When C16 Zr2Ni (I4/mcm) is calculated with PET-OMat-S (machine-learned potential), the unit cell volume (12 atoms) is 221.4 Å³.
When cubic Nb₆RuPd (Pm3̄, no. 200) is calculated with DFT (r2SCAN), the unit cell volume (Z = 1) is 137.3 Å³.
We ran SevenNet-l3i5 (machine-learned potential) on hexagonal HgBiO₂ (P6₃/mmc, no. 194) and found that its unit cell volume (Z = 2) is 162.4 Å³.
When monoclinic VBO₃ (vanadium(III) borate) (C2/c, no. 15) is calculated with DFT (PBE), the unit cell volume (Z = 8) is 335.6 Å³.
When CuV2O6 (P-1) is calculated with MACE-MPA-0+D3(BJ) (machine-learned potential), the unit cell volume is 110.8 Å³ and the number of formula units Z is 1.
When orthorhombic ScFeSi (Pnma, no. 62) is calculated with DFT (r2SCAN), the unit cell volume (12 atoms) is 184.6 Å³.
We ran DFT (r2SCAN) on Na4Mg2Zn2Sb3As (Fmm2) and found that its unit cell volume (48 atoms) is 1265 Å³.
When monoclinic BiAl₃O₆ (C2/c, no. 15) is calculated with r2SCAN+rVV10, the unit cell volume (Z = 4) is 443.6 Å³.
We ran DFT (r2SCAN) on rhombohedral SrLa₇GaAl₇O₂₄ (R3, no. 146) and found that its unit cell volume (hexagonal axes, 120 atoms) is 1321 Å³.
When monoclinic Be₂Hg₄TeSe₅ (Cm, no. 8) is calculated with PET-OMAD-S+D3(BJ) (machine-learned potential), the unit cell volume is 576.3 Å³, the number of formula units Z is 2 and the volume per atom is 24.01 Å³.
We ran hybrid DFT (HSE06) on cubic Ca₂Si (dicalcium silicide) (Fm3̄m, no. 225) and found that its unit cell volume (12 atoms) is 369.0 Å³ and its volume per atom is 30.75 Å³.
When orthorhombic Sn₅Pb₂Si₃ (Imm2, no. 44) is calculated with DFT (r2SCAN), the unit cell volume is 623.9 Å³ and the number of atoms in the cell is 20.
When orthorhombic BeB₂C₂ (Pmmn, no. 59) is calculated with r2SCAN+rVV10, the unit cell volume is 155.0 Å³ and the number of atoms in the cell is 20.
We ran revTPSS on cubic CuCo₅S₈ (F4̄3m, no. 216) and found that its unit cell volume is 823.8 Å³, its number of atoms in the cell is 56 and its volume per atom is 14.71 Å³.
We ran DFT (r2SCAN) on tetragonal Cs₂InBr₅ (P4/mmm, no. 123) and found that its unit cell volume is 332.9 Å³ and its number of formula units Z is 1.
When BaAg2As2 (I4/mmm) is calculated with PET-MAD-S 1.6 (machine-learned potential), the unit cell volume is 234.6 Å³, the number of atoms in the cell is 10 and the volume per atom is 23.46 Å³.
When monoclinic Ag₃PdNi (P2/m, no. 10) is calculated with EAM (force field), the unit cell volume (Z = 2) is 155.2 Å³.
When wurtzite AlSb (P63mc) is calculated with DFT (r2SCAN), the unit cell volume (Z = 2) is 118.2 Å³.
We ran DFT (PBEsol) on orthorhombic InGaS₂ (Pmn2₁, no. 31) and found that its unit cell volume is 168.8 Å³ and its number of atoms in the cell is 8.
When tetragonal YPd₂Pb₂ (I4/mmm, no. 139) is calculated with r2SCAN-L, the unit cell volume (Z = 2) is 241.9 Å³.
When monoclinic In₃As₂Sb (Cm, no. 8) is calculated with PET-OMAD-S (machine-learned potential), the unit cell volume is 727.3 Å³ and the number of formula units Z is 4.
We ran DFT (PBEsol) on orthorhombic RbLaAl₂Ge₂ (Pmm2, no. 25) and found that its unit cell volume (6 atoms) is 153.8 Å³ and its volume per atom is 25.64 Å³.
We ran SCAN+rVV10 on orthorhombic Sn₅Se₃Te₂ (Immm, no. 71) and found that its unit cell volume is 576.1 Å³ and its number of formula units Z is 2.
We ran PET-OMat-S (machine-learned potential) on tetragonal Mn₃Co₃Pt₂ (P4mm, no. 99) (remark: not the ground state) and found that its unit cell volume (8 atoms) is 105.3 Å³ and its volume per atom is 13.16 Å³.